Computed values

crystal & space group & case & method & remark & result \\
\hline
cubic La(100)/BeO(101̄0) interface & - & - & r2SCAN+rVV10 & this method failed a lab check: work of separation & work of separation 0.924 J/m2 \\
Ac2MnO5 & Pnma & - & DFT (r2SCAN) & - & total magnetic moment per atom 0.00 μ_B/atom \\
Mn2Fe5Ga & I4/mmm & - & DFT (PBEsol) & without LO-TO splitting & top zone-centre optical mode 302 cm-1 \\
TaRuB & #51 & - & PBEsol+DMFT & - & largest long-lived d-shell local moment in the paramagnetic state 0.113 μB; largest equal-time local magnetic moment of any d shell 1.515 μB \\
MgTi₅Rh₆ & #71 & - & DFT (r2SCAN) & - & average Bader volume per Mg atom 5.1 Å^3; average Bader volume per Ti atom 9.5 Å^3; average Bader volume per Rh atom 20.7 Å^3 \\
Y₂NiIn₂Sn₄ & #65 & - & DFT (r2SCAN) & - & real part of the dielectric function at 633 nm -2.5; imaginary permittivity ε″ at 633 nm 20 \\
SrB12Cl12 & P31c & - & DFT (r2SCAN) & - & hull distance 0.0 meV/atom; cohesion energy 4.71 eV per atom; density ρ 2.03 g cm⁻³ \\
Ba₆Au₂S & #58 & - & DFT (r2SCAN) & - & avg. Bader charge (Ba) 0.90 e; avg. Bader charge (Au) -1.91 e; avg. Bader charge (S) -1.56 e \\
La₅Pd₄S(010) slab & #71 & - & DFT (PBEsol) & - & surface formation energy 0.67 J/m2 \\
LaAgSi & #109 & +2.4% isotropic strain within the (001) plane & hybrid DFT (HSE06) & - & calculated E_gap 0.00 eV \\
Nb3Ni3C & Fd-3m & - & DFT (r2SCAN) & - & elastic stiffness C11 378 GPa; elastic stiffness C12 140 GPa; elastic stiffness C44 105 GPa \\
Mo2O3F & Cmcm & - & hybrid DFT (HSE06) & - & calculated E_g (one spin channel) 4.77 eV \\
K4La3BiO8 & R-3m & - & DFT (r2SCAN) & - & number of electrons in occupied 6s states per Bi atom 1.8; normalized first moment of the occupied Bi 6s projected density of states about the VBM -8.38 eV; number of electrons in occupied 6p states per Bi atom 1.4; normalized first moment of the occupied Bi 6p projected density of states about the VBM -3.18 eV; number of electrons in occupied 2p states per O atom 4.9; normalized first moment of the occupied O 2p projected density of states about the VBM -1.61 eV \\
Mg2AlF7 & P-1 & (100) surface & DFT (r2SCAN) & - & surface formation energy 0.71 J/m2 \\
GaGe₂Bi & #122 & - & r2SCAN+rVV10 & - & orbital-resolved DOS at E_F for Ga 4s (eV⁻¹ per Ga atom) 0.008; orbital-resolved DOS at E_F for Ga 4p (eV⁻¹ per Ga atom) 0.049; orbital-resolved DOS at E_F for Ge 4s (eV⁻¹ per Ge atom) 0.012; orbital-resolved DOS at E_F for Ge 4p (eV⁻¹ per Ge atom) 0.073; orbital-resolved DOS at E_F for Bi 6s (eV⁻¹ per Bi atom) 0.015; orbital-resolved DOS at E_F for Bi 6p (eV⁻¹ per Bi atom) 0.044 \\
BiMg₂ZrO₆ & #146 & - & r2SCAN shifted to the HSE06 gap & - & long-wavelength limit of the optical refractive index n_∞ 2.22; high-frequency dielectric constant 4.93; refractive index at a wavelength of 589 nm 2.42; long-wavelength birefringence 0.115; 589 nm birefringence 0.159; energy at which direct absorption first reaches 1 per micrometre 2.56 eV \\
phosphorus(III) iodide (PI₃) & #162 & - & hybrid DFT (HSE06) & - & calculated minimum direct energy gap 2.33 eV; calculated E_g (with SOC) 2.01 eV; calculated E_g^dir (with SOC) 2.09 eV \\
lithiotantite (LiTa₃O₈) & - & - & DFT (r2SCAN) & - & Li RMS displacement per axis at 0 K 0.098 Å; Ta RMS displacement per axis at 0 K 0.028 Å; O RMS displacement per axis at 0 K 0.054 Å \\
PdSb₂(100)/LaOBr(001) interface & - & - & r2SCAN+rVV10 & - & shortest distance across the interface 3.31 Å; interface dipole barrier 0.08 eV \\
HfTi₂ & #189 & - & DFT (r2SCAN) & - & bare intraband plasma frequency ħω_p 2.86 eV; smallest principal Drude plasma energy ħω_p 2.76 eV; lowest plasmon energy 9.58 eV; total solar absorptance of an opaque surface 40 %; visible transmittance T_vis at a film thickness of 10 nm 17 %; spectral width of the hyperbolic regime 0.00 eV \\
GeNb₄Se₈ & #194 & - & DFT (r2SCAN) & - & lightness (L*) 68; CIELAB a* 0.00; b* value -5; CIE 1976 a,b chroma 5 \\
K₃Ca₂US₆ & #12 & - & r2SCAN+rVV10 shifted to the HSE06 gap & - & energy at which direct absorption first reaches 1 per micrometre 3.72 eV; calculated onset–gap separation (E_onset − E_gap) 0.75 eV; energy at which direct absorption first reaches 10 per micrometre 3.92 eV; direct optical absorption coefficient α at λ = 589 nm 0.00 per μm; ideal solar cell efficiency for a 0.5 μm thick absorber with direct absorption only 1.1 % \\
Gd₃Pd₅ & #63 & - & DFT (PBEsol) & the magnetic order is undecided & maximum local magnetic moment 6.95 μB; net magnetization 0.53 T; absolute DOS spin polarization at E_F 0.00 %; FM stabilisation energy against the most favourable competing order -7 meV per magnetic atom \\
SrAgP & #194 & - & DFT (r2SCAN) & - & axial strain ε_a (%) at a volume strain of 1% 0.23; percent change in lattice parameter c per 1% change in volume 0.54 \\